Simulation summary

wurtzite CdSe (P63mc), at 1.5 GPa / GGA-PBEsol / lowest q = 0 optical phonon frequency ν_opt (minus sign if imaginary): 25.65 cm-1 / average lattice thermal conductivity at 300 K: 5.965 W/(m K) / 300 K lattice thermal conductivity (LTC) transverse to the c axis: 5.608 W/(m K) / c-axis lattice thermal conductivity at 300 K: 6.681 W/(m K) / average κ_L at 300 K (isotopically pure): 6.120 W/(m K) [measured: CdSe (P63mc) at ambient pressure: thermal conductivity = 6.3 W/(m K) (300 K); CdSe (hexagonal, P63mc) at ambient pressure: thermal conductivity = 6.9 W/(m K) (single crystal, along c); CdSe (hexagonal, point group 6mm, P63mc) at ambient pressure: thermal conductivity = 6.2 W/(m K) (single crystal, in the basal plane, 293 K)]